DFT results

SevenNet-l3i5 (machine-learned potential) run on MgTi2Au3 (No. 123) (remark: doubtful: it relaxed to a cell whose proportions differ from the given one's by over 8%) finished: lowest optical phonon at the zone centre (negative if imaginary) = 46.09 cm⁻¹
r2SCAN+SOC run on Au3ZnGa2 (No. 123) (remark: doubtful: it includes the strain energy of another functional's geometry) finished: formation energy = -0.09 eV per atom
r2SCAN, against HSE06's band edges run on LiBa3SiTe4I3 (P63), Sb on Te's site finished: defect's donor level, below the conduction-band bottom = 1.70 eV, defect's acceptor level, above the valence-band top = 1.35 eV, defect's deepest level, from the nearer band edge = 1.15 eV, defect's classical barrier to capture = 0.61 eV
r2SCAN + spin-orbit coupling run on Nd2Zn6Ge3 (No. 189), electron carriers (remark: The undoped crystal's own electrons and holes change the coefficient by 10 μV/K or more up to 10²¹ per cm³ at 300 K, up to 10²¹ at 600 K and up to 10²¹ at 900 K, and the second set's often at heavier doping and lower temperature too. Those values hang on the overlap, and on giving electrons and holes the same relaxation time. r2SCAN can close a real gap) finished: Seebeck coefficient at 300 K (doping 1e+18 per cm³) = -17 μV/K, Seebeck coefficient at 300 K (doping 1e+19 per cm³) = -17 μV/K, Seebeck coefficient at 300 K (doping 1e+20 per cm³) = -18 μV/K, Seebeck coefficient at 300 K (doping 1e+21 per cm³) = -14 μV/K